DFT results

Q: What does rVV10 give for Al2IBr (space group C2/m, no. 12)?
A: The mean distance between the Al site and its first-shell neighbors is 2.576 Å.